First-principles data

Formula  Symmetry  System  Theory  Remark  Result  observed
Nb2PS10  P21212  S vacancy, site 4c at 0.17 0.11 0.6  r2SCAN+rVV10 with HSE06 band edges  From another starting structure this defect rearranged the whole cell, so a lower form exists, its energies are upper limits, and its levels may be wrong  luminescence band width at 300 K for capture of a hole by the defect with charge -1 0.19 eV  -
trigonal Se  P3₁21  -  PET-OMat-S+D3(BJ) (machine-learned potential)  doubtful: it relaxed to a cell whose proportions differ from the given one's by over 8%  lowest Γ-point phonon frequency excluding acoustic modes (imaginary reported as negative) 114.2 cm⁻¹  -
rock-salt AgCl  Fm-3m  -  optB88-vdW  -  formation energy -0.60 eV per atom  formation enthalpy = -127.1 kJ/mol (chlorargyrite, 298.15 K)
S₃Se₃TiZr  Pm  -  SCAN+rVV10  -  hole effective mass (harmonic mean over directions) 0.527 m_0  -
LiYF₄ (101)–Al₃Sc (111) interface  -  -  r2SCAN+rVV10  this method failed a lab check: a work of adhesion's change between two substrates  interfacial work of separation 0.55 J/m^2; min(W_sep, 2γ_metal) 0.55 J/m^2; Young–Dupré contact angle 129 °  -
Ti6CN2  P42/mnm  neutral N vacancy, N-rich  r2SCAN meta-GGA  -  defect formation energy (no ionic relaxation) 4.96 eV; change in net magnetic moment 0.0 Bohr magnetons  -
AgCdCl₅Na₂  Cmc2₁  -  r2SCAN+rVV10  -  mean atomic volume 23.7 Å³/atom  -
PSi  R-3m  n-type carriers  r2SCAN + spin-orbit coupling  The undoped crystal's own electrons and holes change the coefficient by 10 μV/K or more up to 10¹⁸ per cm³ at 600 K and up to 10¹⁹ at 900 K, and the second set's often at heavier doping and lower temperature too. Those values hang on the gap, and on giving electrons and holes the same relaxation time. r2SCAN usually makes a gap too narrow. HSE06 gives these bands a gap of 1.09 eV  thermoelectric power (TEP) at 900 K with doping of 1e+18 per cubic centimetre -251 uV/K; thermoelectric power (TEP) at 900 K with doping of 1e+19 per cubic centimetre -504 uV/K; thermoelectric power (TEP) at 900 K with doping of 1e+20 per cubic centimetre -337 uV/K; thermoelectric power (TEP) at 900 K with doping of 1e+21 per cubic centimetre -158 uV/K  -
HfMnN₂  I4₁/amd  -  r2SCAN meta-GGA  -  450 nm reflectance 24 %; 550 nm reflectance 18 %; 633 nm reflectance 19 %; 650 nm reflectance 18 %  -
K₃Po₂S  P-62m  -  r2SCAN+rVV10  -  DOS at EF 0.42 per eV per atom  -
CLu₃Tl  Pm-3m  -  DFT-LDA  -  lowest Γ-point phonon frequency excluding acoustic modes (imaginary reported as negative) 79.76 cm⁻¹  -
MnRh₃V₂  Cmmm  -  r2SCAN meta-GGA  metallic, and in good metals electrons carry most of the heat  bulk-to-shear modulus ratio 2.04; longitudinal acoustic velocity 5.96 km s⁻¹; speed of sound (transverse waves) 3.24 km s⁻¹; average sound speed v_avg 3.62 km s⁻¹; Debye temp. 451 K; κph,min 1.2 W/m-K  -
In₂Mg₈Ni  Immm  -  r2SCAN meta-GGA  -  ε2^inter(3 eV) 10; ε2^inter(5 eV) 1.8  -
La2(SO4)3  C2/c  -  r2SCAN meta-GGA  -  frequency of the most intense IR-active phonon 1058 cm⁻¹; IR intensity of the most intense mode 1997 km/mol; sum of IR intensities 13523 km/mol; wavenumber of the highest-lying longitudinal polar phonon 1309 cm⁻¹  -
P21/m HfS3(001) on P42/mnm Bi2MgO6(110)  -  -  r2SCAN+rVV10 with HSE06 band edges  -  ΔEv (HfS₃ relative to Bi₂MgO₆) 0.275 eV; ΔEc (HfS₃ relative to Bi₂MgO₆) 1.14 eV  -
CoNiRu₄Ta₂  P4/mmm  -3% uniaxial strain along [001]  DFT (PBEsol)  -  N(E) within ~0.2 eV of EF 1.046 states/eV per atom; uniaxial stress σ (positive in tension) -5.237 GPa  -
HfS₅SeZr  Pm  -  r2SCAN + spin-orbit coupling  The undoped crystal's own electrons and holes change the coefficient by 10 μV/K or more up to 10¹⁸ per cm³ at 900 K, and the second set's often at heavier doping and lower temperature too. Those values hang on the gap, and on giving electrons and holes the same relaxation time. r2SCAN usually makes a gap too narrow. HSE06 gives these bands a gap of 1.76 eV  electrical conductivity per relaxation time σ/τ of the undoped material at 600 K 6.9e-05 ×10¹⁸ per Ω m s; electrical conductivity per relaxation time σ/τ of the undoped material at 900 K 0.0075 ×10¹⁸ per Ω m s  -
AgNb₁₄O₃₆  Immm  -  HSE06 hybrid DFT  -  maximum absolute site-projected moment within Ag spheres 0.38 Bohr magnetons; maximum absolute site-projected moment within O spheres 0.30 Bohr magnetons  -
4H-CSi  P6₃mc  pair made of magnesium at the silicon position and a silicon-on-carbon antisite defect  HSE06 hybrid DFT  Mg_Si–Si_C(+4) may not be converged  magnetic moment (q = +4) 0 Bohr magnetons  -
Au₂Mg₆Pd  P-3m1  -  r2SCAN meta-GGA  -  bulk modulus B 67 GPa  -
BaCuGe  P-6m2  -  r2SCAN meta-GGA  -  unscreened intraband plasma energy 4.19 eV; smallest principal value of unscreened ħω_p 1.39 eV; energy of the lowest plasmon mode 2.79 eV; spectral width of the transmission window above the plasmon 0.00 eV; plasmonic quality factor −ε1/ε2 at 633 nm 0.81; αs (opaque sample) 43 %  -
La₃PdRh₈  R-3m  -  r2SCAN meta-GGA  -  unscreened intraband plasma energy 3.71 eV; smallest principal value of unscreened ħω_p 2.72 eV; energy of the lowest plasmon mode 10.15 eV; plasmonic quality factor −ε1/ε2 at 633 nm 0.36; αs (opaque sample) 36 %; fraction of daylight transmitted by a 10-nm-thick film 18 %  -
MnPt₂Se₆  C2/m  -  r2SCAN meta-GGA  -  modulus of rigidity 27 GPa; modulus of elasticity in tension 71 GPa  -
Cu₂GeSb₂Sr  P-3m1  -  DFT-LDA  -  formation energy -0.24 eV per atom  -